Simulation summary

crystal, space group, system, method, result
W3MoSe6S2, P3m1, -, r2SCAN and r2SCAN+rVV10, highest longitudinal-optic (LO) polar mode frequency 423 cm^-1
orthorhombic ZrIrGa4, "Cmcm, orthorhombic", -, r2SCAN, "plasma energy ħω_p 3.85 eV; vF,rms 5.54 ×10⁵ m/s; product of resistivity and mean free path 19.6 ×10⁻¹⁶ Ω m²; minimum unscreened plasma frequency 2.84 eV; maximum Drude plasma frequency 4.54 eV; ρλ product along the best axis 14.8 ×10⁻¹⁶ Ω m²"
orthorhombic SrGa2Te2Se2, "Cccm, orthorhombic", -, HSEsol, calculated smallest direct gap 1.85 eV; density 5.16 g/cm³; energy relative to competing phases 19 meV atom⁻¹
monoclinic Pd3Au2Zn4, "C2/m, monoclinic", -, r2SCAN, "plasma energy ħω_p 7.01 eV; vF,rms 10.3 ×10⁵ m/s; product of resistivity and mean free path 10.7 ×10⁻¹⁶ Ω m²; minimum unscreened plasma frequency 6.26 eV; maximum Drude plasma frequency 7.74 eV; ρλ product along the best axis 9.02 ×10⁻¹⁶ Ω m²"
tetragonal VMnRu, "I4mm, tetragonal", -, r2SCAN, C_abs/V of a small sphere in water (400–700 nm) 7.9 μm²/μm³; C_abs/V of a small sphere in water (700–1350 nm) 2.5 μm²/μm³
Ca2ScO3, Immm, -, r2SCAN, mean net atomic charge of Ca from Bader analysis 1.42 e; mean net atomic charge of Sc from Bader analysis 1.79 e; mean net atomic charge of O from Bader analysis -1.54 e
monoclinic Cd2Sn2P3Sb, "C2, monoclinic", +1.5% (010) biaxial strain, PET-OMat-S (machine-learned potential), cell volume per atom 28.9 Å³ per atom
Sr2PdO3(001) grown on Ac2O3(0001), -, -, r2SCAN+rVV10 with HSE06 band edges, valence-band offset (Sr2PdO3 minus Ac2O3) 0.175 eV; conduction-band offset (Sr2PdO3 minus Ac2O3) -2.68 eV